{"formula": "Al10Ca7", "sg": "R-3m", "xc": "r²SCAN", "unit-cell volume (hexagonal axes) [Å³]": 1244, "number of formula units Z": 3, "volume per atom [Å³]": 24.39}
{"formula": "Cd4NaP3", "sg": "R-3m", "xc": "GGA-PBEsol", "conventional cell volume (hexagonal axes, Z = 3) [Å³]": 530.7, "volume per atom [Å³]": 22.11}
{"formula": "Mo2Si4O23P4", "sg": "P-1", "xc": "r2SCAN+U", "conventional cell volume (Z = 1) [Å³]": 457.1}
{"formula": "Pd6As2Se11", "sg": "P1", "xc": "r²SCAN", "volume of the unit cell [Å³]": 475.6, "number of atoms in the cell": 19}
{"formula": "MoWO6", "sg": "Pm", "xc": "rev-vdW-DF2", "unit cell volume [Å³]": 101.8, "number of formula units Z": 1, "volume per atom [Å³]": 12.73}
{"formula": "ZnCdTe2", "sg": "P3m1", "xc": "GGA-PBE", "cell volume [Å³]": 525.8, "number of formula units Z": 4}
{"formula": "IrTiInO5", "sg": "Pmc21", "xc": "r2SCAN+U", "volume of the unit cell (32 atoms) [Å³]": 344.6}
{"formula": "sinoite (Si2N2O)", "xc": "revPBE+D3(BJ)", "cell volume V [Å³]": 231.0, "number of atoms in the cell": 20, "volume per atom [Å³]": 11.55}
{"formula": "Al2GaAgIr2Ti3", "sg": "Amm2", "xc": "HSE06", "volume of the conventional unit cell [Å³]": 276.0, "number of formula units Z": 2}
{"formula": "ZnCuAs", "sg": "P4/nmm", "xc": "GGA-PBE", "unit cell volume (6 atoms) [Å³]": 95.94, "volume per atom [Å³]": 15.99}
{"formula": "Al5PAs4", "sg": "R-3m", "xc": "r²SCAN", "unit-cell volume (hexagonal axes) [Å³]": 532.1, "number of formula units Z": 3, "volume per atom [Å³]": 17.74}
{"formula": "InZn2CoMg2", "sg": "C2/m", "xc": "HSE06", "volume of the conventional unit cell (Z = 2) [Å³]": 202.5, "volume per atom [Å³]": 16.88}